First-principles data

At the PBEsol level, hexagonal Zr$_{6}$MnPb$_{2}$ in P$\bar{6}$2m, No. 189 shows a unit cell volume of 192.2 Å³ and a number of formula units Z of 1.
According to HSE06, ZrV3C4 in Pmm2 has a volume of the conventional unit cell (8 atoms) of 97.49 Å³.
At the r2SCAN level, cubic Ba$_{2}$TiSnO$_{6}$ in Fm$\bar{3}$m, No. 225 shows a unit cell volume (Z = 4) of 537.8 Å³.
At the PBE level, trigonal SnSi$_{2}$C$_{3}$ in P3m1, No. 156 shows a unit-cell volume (Z = 1) of 74.59 Å³.